| Compound | Symmetry | Method | p-type Fermi-level pinning energy relative to the valence band maximum [eV] | Depth of the n-type pinning level below E$_{C}$ [eV] |
|---|---|---|---|---|
| Cu6As4S9 | P1 | r2SCAN with HSE06 band edges | -0.60 | 0.57 |
| In$_{4}$CdAs$_{4}$Se | R3m | r2SCAN+rVV10 with HSE06 band edges | 0.14 | -0.61 |